{"formula": "Fe3Ge2V2", "sg": "R3m", "xc": "r2SCAN", "ab-plane effective electron mass [mₑ]": 0.65, "effective mass of electrons along the crystallographic c axis [mₑ]": 0.53}
{"formula": "O4PrSb", "sg": "P21/c", "xc": "r2SCAN", "electron Fröhlich parameter αe": 2.01, "electron polaron binding energy [meV]": 126, "electron polaron mass [mₑ]": 0.81, "Fröhlich coupling constant α for holes": 5.71, "mean energy of the longitudinal polar phonons [meV]": 61}
{"formula": "germanium-oxygen glass (33.3 at.% Ge and 66.7 at.% O)", "case": "substitutional cadmium on the germanium site (Cd_{Ge}), averaged over sites", "xc": "r2SCAN", "remark": "the same calculation in HSE06 failed its lab check; a learned potential made the glass", "(0/1−) CTL above the VBM [eV]": 2.27, "(1−/2−) CTL above the VBM [eV]": 2.15, "(0/2−) CTL above the VBM [eV]": 2.21}
{"formula": "antimonselite (diantimony triselenide)", "case": "neutral vacancy on the antimony sublattice (V_{Sb}), μ_Sb at the Sb-rich limit", "xc": "r²SCAN+rVV10", "defect formation energy [eV]": 2.21}
{"formula": "Ag2Zn6Al", "sg": "C2/c", "xc": "r2SCAN", "number of 4d electrons per silver atom in filled states": 9.8, "Ag 4d-band center vs. EF (occupied states) [eV]": -5.42, "number of 3d electrons per zinc atom in filled states": 10, "Zn 3d-band center vs. EF (occupied states) [eV]": -7.97, "number of 3p electrons per aluminum atom in filled states": 3.5, "Al 3p-band center vs. EF (occupied states) [eV]": -4.34}
{"formula": "Cs3MgH5", "sg": "I4/mcm", "xc": "r2SCAN", "static dielectric constant": 8.7}
{"formula": "FeSc2", "sg": "C2/m", "xc": "r2SCAN", "NN Fe–Fe separation [angstrom]": 2.30, "NN Sc–Fe separation [angstrom]": 2.69}
{"formula": "AlLu3", "sg": "Pm-3m", "xc": "HSE12s", "electronic density of states near the Fermi level (within about 0.2 eV) [states/eV per atom]": 0.675, "mean carrier speed at the Fermi energy [10⁵ m/s]": 4.987}